First-principles data

r²SCAN gives Ca4CdO5 [I4/m] a principal component of the electric field gradient at the calcium site of -0.08 ×10²¹ V/m², a Ca quadrupolar asymmetry parameter ηQ of 0.25, a size of the Ca NMR quadrupolar coupling CQ of 0.079 MHz, a highest Ca NQR frequency of 0.017 MHz, a principal component of the electric field gradient at the cadmium site of 0.70 ×10²¹ V/m² and a Cd quadrupolar asymmetry parameter ηQ of 0.00.